Simulation summary

| compound | space group | system | expt. | method | result |
|---|---|---|---|---|---|
| Ni2Ga | P-3m1, no. 164 | - | - | r²SCAN | volume-normalised absorption cross-section of a small spherical particle in water over 400–700 nm 26 μm²/μm³; volume-normalised absorption cross-section of a small spherical particle in water over 700–1350 nm 5.4 μm²/μm³ |
| (100) MnFe4Si3 surface | Amm2, no. 38 | top layer 2 Fe, then Fe3Si3 | - | r²SCAN | WF 4.01 eV |
| Ti3VC2As2 | P3m1 | - | - | r²SCAN | ωp 2.95 eV; vF,rms 2.64 ×10⁵ m/s; figure of merit ρ0λ 16.2 ×10⁻¹⁶ Ω m²; minimum unscreened plasma frequency 2.89 eV; plasma frequency along the direction where it is highest 3.08 eV; product of resistivity and electron mean free path along the most favourable axis 14.4 ×10⁻¹⁶ Ω m² |
| indium monoselenide | R3m, no. 160 | - | band gap = 1.29 eV (γ) | HSE06+D3 | calculated band gap Eg 1.13 eV |
| Cu2Se3 | Fdd2, no. 43 | - | - | r²SCAN | ωp 2.72 eV; vF,rms 4.17 ×10⁵ m/s; figure of merit ρ0λ 30.1 ×10⁻¹⁶ Ω m²; minimum unscreened plasma frequency 1.60 eV; plasma frequency along the direction where it is highest 3.72 eV; product of resistivity and electron mean free path along the most favourable axis 18.2 ×10⁻¹⁶ Ω m² |
| Sn3VBr8 | R-3m, no. 166 | - | - | r2SCAN + SOC | magnetic anisotropy energy density 0.0090 MJ/m³; magnetocrystalline energy 0.022 meV per magnetic atom |
| molybdenum ditelluride | P6_3/mmc, no. 194 | wavelength: 1550 | electronic permittivity = 8.4 (2H, along c, from reflectance at 1.6 um, at liquid-nitrogen temperature) | HSE06 with independent particles | HSE06 absorption coefficient at 1550 nm 0 per μm; ε∞ (HSE06-IPA) 15.56 |
| Rb3NaAu2Sb2 | Pm, no. 6 | - | - | HSE | calculated band gap Eg 1.27 eV |